Simulation summary

Formula; Symmetry; System; Theory; Remark; Result; experiment
γ-AlBaF5; P2_1; valence-band holes; HSE06 + SOC; The holes are so heavy that they may hop rather than move in bands, which the calculation assumes; "thermoelectric power at 300 K and a carrier density of 1e+18 cm⁻³ 777 μV K⁻¹; thermoelectric power at 300 K and a carrier density of 1e+19 cm⁻³ 579 μV K⁻¹; thermoelectric power at 300 K and a carrier density of 1e+20 cm⁻³ 381 μV K⁻¹; thermoelectric power at 300 K and a carrier density of 1e+21 cm⁻³ 187 μV K⁻¹"; -
monoclinic Cu2GeS3; -; -; r2SCAN; -; "theoretical density 4.48 g/cm^3; decomposition energy (negative if stable) 9 meV atom⁻¹; E_coh per atom 3.83 eV/atom"; density 4.36 g/cm³
Mo2Sr5N7; P-1; S_{N}, 2i, frac. coords. 0.47 0.35 0.42, growth conditions minimizing the defect's E_form; r²SCAN with HSE06 band edges; further charges may be stable; formation energy with the Fermi level at midgap 1.98 eV; -
Tl3Ce3NpS8; R-3m; -; HSE06; -; calculated minimum direct band gap 2.24 eV; -
PdRh2V; P4/mmm; -; PBEsol; without LO-TO splitting; top zone-centre optical mode 241 cm⁻¹; -
AgZnInTe3; Cm; electrons; HSE06 + SOC; -; "maximum S²σ/τ at 300 K 3.7 ×10¹⁰ W/(m K² s); maximum S²σ/τ at 600 K 13 ×10¹⁰ W/(m K² s); maximum S²σ/τ at 900 K 26 ×10¹⁰ W/(m K² s)"; -
HfScCuS4; Imma; Mg_{Cu}, at the chemical potential limit most favorable to the defect; r²SCAN with HSE06 band edges; further charges may be stable; formation energy with the Fermi level at midgap -0.36 eV; -
Zn3AgSc4; R-3m; -; r2SCAN; -; ρ × λ (worst axis) 13.9 ×10⁻¹⁶ Ω m²; -